Calculated properties

GaPt₆Y in P4/mmm / r²SCAN / interband part of Im ε(ω) at a photon energy of 0.5 eV: 24 / interband part of Im ε(ω) at a photon energy of 0.75 eV: 30 / interband part of Im ε(ω) at a photon energy of 1 eV: 32 / interband part of Im ε(ω) at a photon energy of 1.25 eV: 32 / interband part of Im ε(ω) at a photon energy of 1.5 eV: 27 / interband part of Im ε(ω) at a photon energy of 2 eV: 27